r2SCAN+U+rVV10 predicts that KAgCoCl5 (space group C2/c) has a formation energy of -1.13 eV/atom.

r2SCAN gives Sr2AuSn (space group P21/m) a formation energy of -0.76 eV/atom.

mBEEF predicts that trigonal KLiBe2Sb2 (space group P-3m1) has a formation energy of -0.30 eV/atom.

HSE06 predicts that cubic AuPbBi (space group F-43m) (remark: doubtful: it includes the strain energy of another functional's geometry) has a formation energy of -0.05 eV/atom.

HSE06 predicts that triclinic Ba3Sc2ZrS5O4 (space group P1) has a formation energy of -2.56 eV/atom.

r2SCAN+rVV10 gives monoclinic ZnGa2Cl6 (space group C2/c) a formation energy of -1.28 eV/atom.

vdW-DF-cx predicts that Rh4AuIn3 (space group P4/mmm) (remark: doubtful: it includes the strain energy of another functional's geometry) has a formation energy of -0.27 eV/atom.

r2SCAN predicts that orthorhombic CaMg14Al (space group Amm2) has a formation energy of 0.01 eV/atom.